First-principles data

Task: estimate the r²SCAN+rVV10 result for a Fe(110)/BaF2(110) stack.
Answer: shortest interatomic distance across the interface 2.14 Å and interface dipole barrier 3.00 eV

Q: What does HSE06 give for MgCd3Se2Te2 in P3m1?
A: The calculated minimum direct energy gap is 1.362 eV.

Task: estimate the r2SCAN result for BaSrGe4 in Immm.
Answer: Ba-site V_zz 2.44 ×10²¹ V/m², EFG asymmetry parameter η at the Ba site 0.50, magnitude of e²qQ/h at the Ba site 13.9 MHz, highest-frequency Ba NQR line 7.26 MHz, Sr-site V_zz -3.05 ×10²¹ V/m² and EFG asymmetry parameter η at the Sr site 0.92

Task: estimate the r2SCAN result for YSc4S6 in Cmcm.
Answer: wavelength of the reflectance dip 530 nm and R_min at the reflectivity dip 8 %

Q: What does PBEsol give for Mg2SeTe in I-42d (external pressure of 1.5 GPa)?
A: The minimum optical phonon frequency ω_min at the Γ point (imaginary modes negative) is 53.29 1/cm, the mean phonon thermal conductivity κ_ph at a temperature of 300 K is 5.500 W m-1 K-1, the κ_lat ⊥ c at room temperature is 5.602 W m-1 K-1, the c-axis κ_lat at room temperature is 5.295 W m-1 K-1 and the average lattice thermal conductivity of the isotopically pure crystal at room temperature is 5.655 W m-1 K-1.

Task: estimate the HSE06 result for a Ba monovacancy in Ba3(VO)2(PO4)4 in P-1 (2i site at (0.42, 0.79, 0.41)) (remark: further charges may be stable).
Answer: (2+/2-) transition level above the valence band 1.27 eV and (2+/2-) transition level below the conduction band 1.95 eV

Q: What does r²SCAN+rVV10 give for BaCaZnSb2 in Cmc21?
A: The vibrational Helmholtz energy A_vib at 50 K is 20 meV/atom, the vibrational Helmholtz energy A_vib at 100 K is 14 meV/atom, the vibrational Helmholtz energy A_vib at 200 K is -13 meV/atom, the vibrational Helmholtz energy A_vib at 298 K is -52 meV/atom, the vibrational Helmholtz energy A_vib at 600 K is -214 meV/atom and the vibrational Helmholtz energy A_vib at 1000 K is -490 meV/atom.

Q: What does PBEsol+DMFT give for Na2PdS2 in Cmc21?
A: The calculated bandgap is 1.50 eV.